Calculated properties

Task: estimate the r2SCAN+rVV10 result for Mo1 O7 Te2 [Pmn21, #31].
Answer: density 4.98 g/cm³ and cohesive energy 4.57 eV/atom

Task: estimate the DFT (r2SCAN) result for Ca1 I6 Y2 [C2/m, #12].
Answer: calculated band gap 0.47 eV

Q: What does DFT (PBE) give for Ca1 O3 S1 [P21/m, #11]?
A: The density is 3.03 g/cm³, the energy above competing phases is 85 meV/atom and the cohesive energy is 4.97 eV/atom.

Task: estimate the hybrid DFT (HSE06) result for Br4 F1 V1 [Fmm2, #42].
Answer: calculated least direct gap 1.46 eV

Q: What does r2SCAN+U give for F6 Fe1 K1 Ni1 [Pmmm, #47]?
A: The calculated band gap is 2.84 eV.

Q: What does DFT (r2SCAN) give for Be1 Ir2 Si1 [P4/mmm, #123]?
A: The energy of formation is -0.62 eV per atom.

Q: What does DFT (PBEsol) give for chalcopyrite GaP0.5As0.5 [I-42d, #122] (remark: without LO-TO splitting)?
A: The top optical phonon is 364 cm⁻¹.

Q: What does DFT (PBEsol) give for C1 Nb1 Ta1 [P3m1, #156] (remark: doubtful)?
A: The Drude plasma energy (along c) is 3.182 eV.

Task: estimate the DFT (PBE) result for Ti2NCl2 [P-3m1].
Answer: volume 17.3 Å³ per atom

Q: What does DFT (r2SCAN) give for B2 Nb5 P1 [P4/mbm, #127]?
A: The density is 7.48 g/cm³, the energy above competing phases is 311 meV/atom, the cohesive energy is 6.53 eV/atom and the states at Fermi level is 0.57 per eV per atom.

Q: What does EDIP (force field) give for 3C-SiC [F-43m] (+4.5% biaxial strain in the (110) plane, other dimensions held)?
A: The energy relative to the unstrained cell is 71.91 meV/atom and the mean in-plane stress, positive in tension is 23.40 GPa.

Q: What does DFT (LDA) give for ordered Ge0.375Si0.625 [Cm, #8]?
A: The calculated smallest direct gap is 0.799 eV.

Task: estimate the DFT (PBE) result for InAs [I-42d].
Answer: energy of formation 0.01 eV per atom
In the lab, InAs (F-43m) shows a formation enthalpy of -57.8 kJ/mol.

Task: estimate the DFT (PBEsol) result for B2 YIn [Pm-3m].
Answer: resistivity at 300 K of a square wire 8 nm wide 53.7 μΩ cm

Q: What does DFT (r2SCAN) give for MoFeCo4Ga2 [I41/amd]?
A: The energy of formation is -0.17 eV per atom.

Task: estimate the hybrid DFT (HSE06) result for Se substituting for Cl (next to 4 Br, 4 Cl and 3 La) in La2Cl3Br3 [Pm] (16.7% Se).
Answer: calculated widest gap near the Fermi level 2.669 eV, calculated gap between filled and empty levels 1.545 eV, net spin moment of the cell 1 μB and largest spin moment on one atom 0.509 μB

Q: What does DFT (r2SCAN) give for LaCuSe2 [P21/c]?
A: The density is 6.42 g/cm³, the energy above competing phases is -17 meV/atom and the cohesive energy is 4.77 eV/atom.
In experiments on it, the density is 6.65 g/cm³ (monoclinic, X-ray).

Q: What does G₀W₀@r2SCAN, before the exciton give for F3 Ge1 [P21, #4]?
A: The calculated band gap by G0W0, before the exciton is 7.89 eV.

Q: What does PBE+D3(BJ) give for S substituting for Te (site 2 of 3) in As2Te3 [C2/m] (1 in 18)?
A: The lattice constant a is 14.16 Å, the lattice constant b is 3.997 Å, the lattice constant c is 9.644 Å, the mean distance from the doped site to its 5 nearest neighbours is 2.866 Å and the change in volume per atom is -0.999 %.

Task: estimate the DFT (r2SCAN) result for F6 Ga1 Sc1 [Imma, #74] (no spin).
Answer: volume 17.9 Å³ per atom

Task: estimate the DFT (r2SCAN) result for In1 Li1 Mg2 [Fm-3m, #225].
Answer: density 3.43 g/cm³, cohesive energy 2.05 eV/atom and states at Fermi level 0.268 per eV per atom

Task: estimate the DFT (PBE) result for Al2 Fe1 Zr6 [P-62m, #189].
Answer: density 6.01 g/cm³, energy above competing phases 4 meV/atom, cohesive energy 5.75 eV/atom and states at Fermi level 1.25 per eV per atom

Q: What does DFT (r2SCAN) give for F6 Re1 Sn1 [R-3, #148]?
A: The density is 6.66 g/cm³, the energy above competing phases is 71 meV/atom and the cohesive energy is 4.31 eV/atom.

Task: estimate the DFT (r2SCAN) result for Li1 Rh2 Sn1 [F-43m, #216].
Answer: net moment 0.00 μB per atom